{"compound": "1T-ZrS2", "system": "F_S defect, at the defect's most favorable μ limit", "method": "r2SCAN+rVV10 with HSE06 band edges", "remark": "further charges may be stable", "defect formation energy E^f for a mid-gap Fermi level [eV]": 0.25}